{"compound": "monoclinic Ta3N2", "space_group": "#12", "method": "r2SCAN", "net magnetic moment [μB per formula unit]": 0.00}